Al1 Ga1 O3 (R3m) by MACE-MPA-0+D3(BJ) (machine-learned potential) => unit cell volume (hexagonal axes) 157.4 Å³, number of formula units Z 3
Pb2 Se1 Sn1 Te2 (C2) by r²SCAN+rVV10 => unit cell volume 380.0 Å³, number of formula units Z 2
La1 Ni1 O3 (R-3c) by SevenNet-0 (machine-learned potential) => cell volume (hexagonal axes) 352.0 Å³, number of formula units Z 6
Bi2 Fe1 Hf3 Zr3 (P-62m) by AM05 => unit-cell volume (Z = 1) 189.4 Å³, volume per atom 21.05 Å³
LaGa2Al4 (Cmmm) by PET-OMAD-S (machine-learned potential) => unit-cell volume 263.6 Å³, number of atoms in the cell 14, volume per atom 18.83 Å³
MgCdSnPbS4 (I-4) by DFT-HSE06 => unit cell volume (Z = 2) 465.9 Å³
ordered Li2RhAl0.25Ga0.75 (P-43m) by LAK => volume of the unit cell (16 atoms) 218.6 Å³
B12 C2 Li1 (Pm) by DFT-r2SCAN => cell volume V (Z = 1) 116.1 Å³, volume per atom 7.740 Å³
Al1 Cu1 O6 Sn2 (P1) by r²SCAN+rVV10 => cell volume V 933.6 Å³, number of formula units Z 8
ordered In0.75Ga0.25As0.25Sb0.75 (Amm2) by PET-MAD-S 1.6 (machine-learned potential) => unit cell volume 507.7 Å³, number of atoms in the cell 16
ordered In0.75Al0.25N (R-3m) by optB86b-vdW => cell volume V (hexagonal axes, 24 atoms) 280.6 Å³
Hf1 O8 Ta1 Zr2 (P-4m2) by DFT-PBEsol => unit cell volume (Z = 1) 129.8 Å³